With r²SCAN+rVV10, we obtain for C4H16B2N2 (P-1) an energy above hull of 228 meV/atom, a cohesive energy of 3.99 eV/atom and a density of 1.04 g/cm³. Calculations on monoclinic Ca2MgNpO6 (P21/c, No. 14) with r2SCAN meta-GGA yield an energy above hull of 11 meV/atom, a cohesive energy of 5.95 eV/atom, a density of 5.75 g/cm³ and a formation energy with spin-orbit coupling of -3.257 eV/atom. With r²SCAN+rVV10, we obtain for Ba6RhAs2Br3 (C2/m) an energy above hull of 0.0 meV/atom, a cohesive energy of 4.12 eV/atom and a density of 4.97 g/cm³. With r²SCAN+rVV10, we obtain for triclinic C8H6EuNO8 (P-1, No. 2) an energy above hull of 221 meV/atom, a cohesive energy of 5.30 eV/atom and a density of 2.58 g/cm³.